Calculated properties

## GaAl3As4 (space group Pmm2)
revTPSS results
volume of the conventional unit cell: 183.5 Å³
number of atoms in the cell: 8

## LiNbPbRu (space group F$\bar{4}$3m)
PET-OMat-S+D3(BJ) (machine-learned potential) results
unit cell volume: 256.0 Å³
number of atoms in the cell: 16

## europium iridium beryllium silicide EuIr2BeSi (space group I4mm)
DFT (PBE) results
cell volume (10 atoms): 166.8 Å³

## InMgZr$_2$ (space group Cmmm)
DFT (PBEsol) results
volume of the conventional unit cell: 170.0 Å³
number of atoms in the cell: 8

## Mg$_4$O$_5$Zn (space group Immm)
rigid-ion Morse (force field) results
cell volume V: 188.6 Å³
number of formula units Z: 2
volume per atom: 9.432 Å³

## GePd$_4$Si (space group P$\bar{6}$m2)
r2SCAN meta-GGA results
conventional cell volume: 87.14 Å³
number of atoms in the cell: 6

## F$_2$LaS$_2$Sb (space group Pmn2$_1$)
r2SCAN meta-GGA results
unit cell volume: 239.0 Å³
number of formula units Z: 2

## MnPd$_6$Sc (space group P4/mmm)
DFT (PBEsol) results
unit cell volume: 118.6 Å³
number of atoms in the cell: 8
volume per atom: 14.82 Å³

## CCoCuY$_2$ (space group P4/mmm)
r2SCAN meta-GGA results
cell volume: 87.70 Å³
number of atoms in the cell: 5
volume per atom: 17.54 Å³

## C$_{12}$H$_{11}$CdCl$_2$N$_5$O$_3$ (space group P$\bar{1}$)
r²SCAN+rVV10 results
unit-cell volume (Z = 2): 734.4 Å³

## Ag$_6$S$_6$Te (space group R$\bar{3}$m)
DFT (PBEsol) results
volume of the conventional unit cell (hexagonal axes): 789.1 Å³
number of formula units Z: 3

## Y4In4AlGaN10 (space group Pm, #6)
PET-MAD-S 1.6 (machine-learned potential) results
volume of the unit cell: 254.2 Å³
number of formula units Z: 1
volume per atom: 12.71 Å³